First-principles data

AlReCl$_{8}$ in Cmcm, no. 63 by r2SCAN+rVV10 → ρ$_{calc}$ 3.20 g/cm3, E$_{compound}$ − E$_{competing}$ phases 29 meV/atom, atomization energy per atom 3.45 eV/atom
C in Fd-3m, +1.6% uniaxial strain along [001], other dimensions held by PBE0@PBE → calculated bandgap 5.66 eV; vs experimental value: unstrained C (diamond, Fd-3m): band gap 5.5 eV (bulk)
K$_{3}$BeH$_{5}$ in I4/mcm, no. 140 by DD-RSH-CAM → calculated bandgap 6.92 eV
Co$_{3}$PdN in Pm$\bar{3}$m, no. 221 by r²SCAN → heat of formation -0.02 eV/atom
NbSCl in F$\bar{4}$3m, no. 216 by vdW-DF-cx → magnetic moment 0.00 μ_B/atom
lead titanate in P4mm, no. 99 by PBEsol (remark: doubtful) → c-axis length 4.180 Å; vs experimental value: a = 3.902, c = 4.143 Å (tetragonal perovskite)
YNb$_{4}$TcRu$_{4}$ in P4/mmm, no. 123 by r²SCAN → ρ$_{calc}$ 9.55 g/cm3, E$_{compound}$ − E$_{competing}$ phases 13 meV/atom, atomization energy per atom 6.46 eV/atom, total density of states (TDOS) at E$_{F}$ 0.55 per eV per atom
half-Heusler MgCuSn, compare: mixture by RPBE against the same mixture → RPBE reaction energy for formation from the competing phases -36 meV/atom
cesium lithium tungstate in C222$_{1}$, no. 20 by r²SCAN → V/N 20.9 Å3/atom
MgVFe$_{4}$Si$_{2}$ in P4/mmm, no. 123 by r²SCAN → modulus of rigidity (G) 141 GPa, modulus of elasticity in tension 351 GPa
NbTiN$_{2}$ in P$\bar{6}$m2, no. 187 by MACE-MPA-0 (machine-learned potential) → heat of formation -1.43 eV/atom
B$_{2}$NP in P$\bar{4}$m2, no. 115 by LDA → elastic constant C$_{13}$ 123.9 GPa, elastic constant C$_{33}$ 525.0 GPa, elastic constant C$_{44}$ 258.7 GPa, ν$_{VRH}$ 0.148, empirically estimated Vickers hardness 33.62 GPa, longitudinal acoustic velocity (polycrystalline average) 12.82 km s⁻¹